{"formula": "tetragonal ordered HgSe0.125Te0.875", "sg": "P-42m", "xc": "DFT (r2SCAN)", "unit cell volume (16 atoms) [Å³]": 555.7}
{"formula": "orthorhombic Nb2VSn", "sg": "Ama2", "xc": "DFT (PBE)", "unit cell volume (Z = 4) [Å³]": 283.9}